First-principles data

Compound	Symmetry	Case	Method	Remark	Result
ScAs(100) on TiC(100)	-	-	r2SCAN+rVV10	-	ideal work of separation 1.09 J m-2; shortest nearest-neighbor distance across the interface 2.08 Å; V_CPD -0.237 eV
Sc6SiTe5(10-1) slab	C2/m	terminated by Sc over Sc4SiTe5	r2SCAN	-	work function φ 3.45 eV
SrMnF5 (strontium manganese fluoride)	C2/c	Br at the F position (BrF) (site 1 of 3), 1-in-20 replacement	r2SCAN	not the ground state	total spin moment per cell 16 μ_B; largest local spin magnetic moment μ_spin 3.407 μ_B
ZrTiN2 (zirconium titanium nitride)	Pmmn	-	optB88-vdW	-	near-Fermi-level density of states (DOS, window half-width ≈ 0.2 eV) 0.388 states/eV per atom
La-In-Bi compound La8InBi5	I-4	-	r2SCAN+rVV10	-	shear modulus of elasticity 25.6 GPa; modulus of elasticity 65.9 GPa; Poisson coefficient 0.29; density 7.89 g cm⁻³; incompressibility K 51.5 GPa; universal anisotropy index A^U 0.24
MnF5 (manganese fluoride)	Pbcm	-	r2SCAN+U+rVV10	-	hole effective mass along the c axis 2.4 m₀; hole effective mass along the a axis 6.5 m₀; hole effective mass along the b axis 8.8 m₀
alpha-GaPO4	P3121	-	r2SCAN	without LO-TO splitting	ω_max(Γ) 1187 cm-1
Au4In3Si	Pmm2	-	r2SCAN	-	principal EFG component V_zz at the Si site 1.54 ×10²¹ V/m²
CsRuTeO6	Imma	-	r2SCAN	-	average electron effective mass 2.60 m₀
FrSnTe3 (francium tin telluride)	P-1	(001)-oriented surface, 7.1 Å thick layer	optB86b-vdW	-	surface ionization potential 3.71 eV
V2MoTe6 (vanadium molybdenum telluride)	C2/m	-	r2SCAN+rVV10	-	highest spin moment in any atom-centred sphere 1.28 μ_B
Ba2Ni3O8 (barium nickel oxide)	C2/m	temp. 600 K	r2SCAN+U	-	heat-carrier mean free path (median) 18 nm; median v_g of heat-carrying phonons 2.8 km s⁻¹; median phonon lifetime (heat-carrying modes) 6.3 ps
Zn4SSe3	P3m1	(0001) biaxial strain, ε = -1.5%	r2SCAN+SOC	-	E(ε) − E(0) 4.411 meV/atom; average of the two in-plane principal stresses (tension taken as positive) -2.189 GPa
C5H12CdCl3N	Cc	-	r2SCAN and r2SCAN+rVV10	-	optical dielectric constant 2.79; vibrational part of the static dielectric constant 1.88; refractive index (RI) 1.67; Δn 0.048; normal-incidence reflectance below the band gap 0.063; electronic polarizability 20.5 Å³ per formula unit
La5Sn3Br (lanthanum tin bromide)	P63/mcm	-	r2SCAN	-	dν/dP of the highest-wavenumber mode 6.5 cm-1/GPa; −∂ln ν/∂ln V for the topmost phonon mode 2.10; minimum mode Grüneisen parameter for frequencies at or above 50 cm-1 -1.1; K_0 53 GPa
Ca3NiMnO6 (calcium nickel manganese oxide)	R-3c	-	r2SCAN+U and HSE06	-	vibrational frequency with the highest IR intensity 281 cm-1; integrated molar absorption coefficient of the strongest IR band 1535 km/mol; summed IR intensity ΣI_IR 8578 km/mol; maximum polar LO phonon wavenumber 690 cm-1